DFT results

orthorhombic OsSbAs [Pmn2_1, No. 31] | PBEsol, harmonic | ratio of the lowest phonon gap's upper edge to its lower (1 if there is no gap) by PBEsol: 1.03 | zero-point energy by PBEsol: 32.5 meV per atom | vibrational entropy at 298 K by PBEsol: 95.1 J/(mol K)
trigonal In2AlAs3 [P3m1, No. 156] | PET-OMAD-S (machine-learned potential) | entropy at 298.15 K: 215.58 J/(mol K)